With r2SCAN with hybrid band edges, we obtain for amorphous Nb0.9Ga0.1O2.4 on monolayer WS2 (remark: a learned potential made the glass; this method failed its lab check) a conduction band step from WS$_{2}$ to Nb$_{0.9}$Ga$_{0.1}$O$_{2.4}$ of -0.02 eV and a valence band step from Nb$_{0.9}$Ga$_{0.1}$O$_{2.4}$ to WS$_{2}$ of 3.338 eV.

With HSE06+D3(BJ), we obtain for a substitutional lithium impurity (site 2 of 2) in trigonal S [P3$_{2}$] (sublattice concentration 1/27) a calculated largest energy gap near the Fermi level of 1.274 eV, a calculated highest occupied to lowest unoccupied eigenvalue gap of 0.946 eV, a net spin magnetisation per cell of 1 μ_B and a highest spin moment of any atom of 0.239 μ_B. When undoped S (orthorhombic, Fddd) is measured, the band gap is 2.6 eV.

With LDA, we obtain for tetragonal BaZnGe$_{3}$ [I4mm] an E$_{form}$ of -0.38 eV atom⁻¹.

Calculations on tetragonal HfRhPtIn [I-4m2] with PBEsol yield a frequency of the lowest Γ-point optical mode (negative values denote imaginary frequencies) of 106.6 cm⁻¹, a ρ$_{ab}$ (phonon-limited, 300 K) of 39.12 micro-ohm cm, a phonon contribution to the c-axis resistivity at 300 K of 17.92 micro-ohm cm, a λ$_{ep}$ of 0.118 and an electronic mean free path at T = 300 K of 17.95 nm.

Calculations on the (1 0 3) facet of orthorhombic Y$_{2}$SeS$_{2}$ [Immm] with r2SCAN+rVV10 yield an E$_{surf}$ of 0.69 J/m².

Calculations on monoclinic Tl$_{2}$CaOsO$_{6}$ [C2/m] with r2SCAN yield a magnetization M of 0.00 μB per atom.

With r2SCAN+U+rVV10, we obtain for MgMnCl6 [C2] an in-plane electron effective mass of 3.9 m₀, an electron effective mass for density of states calculations of 2.1 m₀, an effective density of states for electrons at T = 300 K of 7.4e+19 cm^-3, an energy of the next same-spin conduction band above the lowest conduction band of 0.15 eV, a separation between the spin-up and spin-down conduction band minima of 1.79 eV and a m$_{h}$* of 2.7 m₀.

With r2SCAN+rVV10, we obtain for cubic ordered Sn$_{0.25}$Ge$_{0.75}$Te [Pm-3m] a magnetization M of 0.00 μB per atom.

With r2SCAN+rVV10, we obtain for Na2AgPaBr8 [P2/m] a splitting of the top two valence bands of 0.34 eV.

Calculations on AcH(CN2) [Cmcm] with r2SCAN + spin-orbit coupling yield a band gap E$_{g}$ including spin-orbit coupling (r2SCAN) of 3.79 eV.

Calculations on cubic HfB$_{12}$ [Fm-3m] with Eliashberg theory (on r2SCAN's linear response, with PBEsol's spin-orbit correction) yield a linear specific heat coefficient γ$_{el}$ (r2SCAN, incl. any SOC correction) of 5.65 mJ/(mol K²), an anisotropic Eliashberg Tc with the r2SCAN functional (incl. SOC correction, if any) of 6.4 K, a λ$_{ep}$ of 1.00, a T$_{c}$ from the isotropic Eliashberg equations using r2SCAN with any SOC correction applied of 6.4 K, a relative spread of the superconducting gap over the Fermi surface (r2SCAN, with any SOC correction) of 15 % and a London magnetic penetration depth of the defect-free crystal (r2SCAN plus any SOC correction) of 41 nm.

Calculations on monoclinic La$_{2}$IrO$_{6}$ [P2$_{1}$/c] with r2SCAN yield a cohesive energy per atom with spin-orbit coupling (SOC) of 5.94 eV atom⁻¹.